[r2SCAN meta-GGA] ScZr2Si (space group I-4m2): lowest zone-center optical phonon frequency (negative if imaginary) = 117.4 cm^-1
[GGA-PBEsol] W2PtPd3 (space group Pmm2, no. 25): lowest zone-center optical phonon frequency (negative if imaginary) = 79.71 cm^-1
[PET-OMAD-S (machine-learned potential)] gamma-Ge3N4, +2% uniaxial strain along [001]: lowest zone-center optical phonon frequency (negative if imaginary) = 141.4 cm^-1
[PET-OMat-S (machine-learned potential)] CuIrGeS4 (space group Imma): lowest zone-center optical phonon frequency (negative if imaginary) = 83.53 cm^-1, orientation-averaged phonon thermal conductivity at 300 K = 8.188 W/m·K, isotopically pure lattice thermal conductivity κ_pure at 300 K, averaged over x, y and z = 8.262 W/m·K
[r2SCAN meta-GGA] ordered Sc0.5In0.5N (space group Pmmn, no. 59), at 6 GPa: lowest zone-center optical phonon frequency (negative if imaginary) = 124.0 cm^-1, orientation-averaged phonon thermal conductivity at 300 K = 16.97 W/m·K, isotopically pure lattice thermal conductivity κ_pure at 300 K, averaged over x, y and z = 16.98 W/m·K
[GGA-PBEsol] Nb3WO8 (space group Pm-3m), +0.8% uniaxial strain along [111]: lowest zone-center optical phonon frequency (negative if imaginary) = -174.4 cm^-1
[PET-OMat-S (machine-learned potential)] V4NbB4 (space group I4/m, no. 87), on the lattice of V4NbC4: lowest zone-center optical phonon frequency (negative if imaginary) = 183.1 cm^-1
[GGA-PBEsol] WTaPd4 (space group P4/mmm, no. 123): lowest zone-center optical phonon frequency (negative if imaginary) = 63.78 cm^-1, phonon-limited in-plane resistivity ρab at 300 K = 9.984 uOhm cm, c-axis electron-phonon resistivity at 300 K = 18.89 uOhm cm, electron-phonon coupling constant λ = 0.424, mean free path le of conduction electrons at 300 K = 8.206 nm
[GGA-PBEsol] CdTlAsSe (space group R3m): lowest zone-center optical phonon frequency (negative if imaginary) = 29.81 cm^-1
[r2SCAN meta-GGA] ZrMn2 (space group I4/mmm, no. 139): lowest zone-center optical phonon frequency (negative if imaginary) = 144.0 cm^-1
[HSE06 hybrid DFT] ordered GaP0.2As0.8 (space group I-4m2, no. 119): lowest zone-center optical phonon frequency (negative if imaginary) = 65.25 cm^-1
[r2SCAN meta-GGA] InAl4AsSb4 (space group R3m, no. 160), on the lattice of GaAl4AsSb4: lowest zone-center optical phonon frequency (negative if imaginary) = 34.68 cm^-1
[PET-OMat-S (machine-learned potential)] LuNi4Au (space group F-43m, no. 216): lowest zone-center optical phonon frequency (negative if imaginary) = 101.1 cm^-1
[r2SCAN meta-GGA] GaSeS (space group Pmna, no. 53): lowest zone-center optical phonon frequency (negative if imaginary) = 47.52 cm^-1, orientation-averaged phonon thermal conductivity at 300 K = 2.517 W/m·K, isotopically pure lattice thermal conductivity κ_pure at 300 K, averaged over x, y and z = 2.541 W/m·K
[HSE06 hybrid DFT] Al5PtCo2 (space group I4/mmm, no. 139): lowest zone-center optical phonon frequency (negative if imaginary) = 51.71 cm^-1
[r2SCAN+D3(BJ)-ATM] SrMgO4 (space group C2, no. 5): lowest zone-center optical phonon frequency (negative if imaginary) = 151.8 cm^-1, direction-averaged optical dielectric constant = 3.136, directionally averaged long-wavelength refractive index = 1.771
[r2SCAN meta-GGA] Cd2SrAs2 (space group P-3m1, no. 164): lowest zone-center optical phonon frequency (negative if imaginary) = 61.19 cm^-1
[r2SCAN meta-GGA] TeO2 (space group C2, no. 5), at 4.5 GPa: lowest zone-center optical phonon frequency (negative if imaginary) = 122.5 cm^-1
[PBEsol+D3(BJ)] AuCN (space group R3m) (remark: doubtful: it relaxed to a cell whose proportions differ from the given one's by over 8%): lowest zone-center optical phonon frequency (negative if imaginary) = 235.1 cm^-1
[HSE06 hybrid DFT] Ca2HgSi (space group Fm-3m): lowest zone-center optical phonon frequency (negative if imaginary) = 80.75 cm^-1
[rev-vdW-DF2] Cd4SnTe5 (space group I4/mmm, no. 139): lowest zone-center optical phonon frequency (negative if imaginary) = 24.33 cm^-1
[PET-MAD-S 1.6+D3(BJ) (machine-learned potential)] Mo2W2Se7S (space group Cm, no. 8): lowest zone-center optical phonon frequency (negative if imaginary) = 18.75 cm^-1
[r2SCAN meta-GGA] hexagonal diamond Si (space group P63/mmc, no. 194), +1% uniaxial strain along [0001], other dimensions held: lowest zone-center optical phonon frequency (negative if imaginary) = 113.7 cm^-1
[DFT-LDA] TaPt (space group Cmcm), +3% biaxial strain in the (010) plane: lowest zone-center optical phonon frequency (negative if imaginary) = 72.90 cm^-1